DFT results

ZrPtAl (P-62c)
functional: r²SCAN
conventional cell volume (18 atoms): 319.1 Å³